Formula  Space group  Case  Functional  Remark  Result
tetragonal palladium platinum silicide PdPt7Si4  I-42m  -  hybrid DFT (HSE06)  -  density of states within about 0.4 eV of the Fermi level 0.211 states/eV per atom
NbMo4SSe9  -  neutral niobium-on-molybdenum antisite defect (next to 6 Se) in a sheet, cell size N_atoms = 30  r2SCAN+SOC  -  density of states within about 0.4 eV of the Fermi level 0.444 states/eV per atom
Mg3Pd6Ag2Au  C2/m  -0.8% biaxial strain in the (001) plane  optB88-vdW  -  density of states within about 0.4 eV of the Fermi level 0.377 states/eV per atom
orthorhombic PbSi7C2Ge6  Imm2  +1.6% [001] uniaxial strain  DFT (LDA)  -  density of states within about 0.4 eV of the Fermi level 0.219 states/eV per atom
MnFeCoNi9  P4mm  -  DFT-PBEsol  -  density of states within about 0.4 eV of the Fermi level 1.077 states/eV per atom; spin polarisation near the Fermi level -49.67 %; largest spin moment on one atom 3.219 μB
tetragonal zirconium silver selenide Zr2AgSe4  I41/amd  tungsten at the zirconium position, 1/8 substitution  GFN1-xTB (tight binding)  doubtful: the average over energy may be far from the value at the Fermi level itself, and can even change the other way  density of states within about 0.4 eV of the Fermi level 1.235 states/eV per atom
PMCA Cu2ZnSnSe4  -  -  rev-vdW-DF2  -  density of states within about 0.4 eV of the Fermi level 0.231 states/eV per atom
Pd5As  C2/m  -  mBEEF  -  density of states within about 0.4 eV of the Fermi level 0.617 states/eV per atom
ZrP12  Fm-3m  -  DFT (LDA)  -  density of states within about 0.4 eV of the Fermi level 0.852 states/eV per atom
cubic intermetallic FeIr3  Pm-3m  tin at the iron position, 1/8 substitution  DFT (LDA)  doubtful  density of states within about 0.4 eV of the Fermi level 1.224 states/eV per atom; net spin moment of the cell 4.672 μB; largest spin moment on one atom 1.014 μB
VCrIr6  P-6m2  Fe substituting for Ir (site 2 of 2), 1 in 18  DFT-PBEsol  -  density of states within about 0.4 eV of the Fermi level 0.642 states/eV per atom
IrGe4  P3121  Fe substituting for Ir, 1 in 6  r2SCAN+rVV10  -  density of states within about 0.4 eV of the Fermi level 0.235 states/eV per atom
hexagonal zirconium niobium molybdenum nitride Zr3Nb2MoN6  P-6m2  oxygen at the nitrogen position (site 2 of 3), 4.17% O doping  r2SCAN+SOC  -  density of states within about 0.4 eV of the Fermi level 0.419 states/eV per atom
TaNb2SiC4  P3m1  P3m1 order with 20% unlike pairs  DFT (r2SCAN)  -  density of states within about 0.4 eV of the Fermi level 0.402 states/eV per atom; energy relative to the P3m1 order with 40% unlike pairs 3.139 meV/atom
Nb3Mn2Ru  P4/mmm  -  hybrid DFT (HSE06)  -  density of states within about 0.4 eV of the Fermi level 0.401 states/eV per atom
orthorhombic hafnium zirconium titanium nitride Hf2ZrTiN2  Amm2  -  hybrid DFT (HSE06)  -  density of states within about 0.4 eV of the Fermi level 0.335 states/eV per atom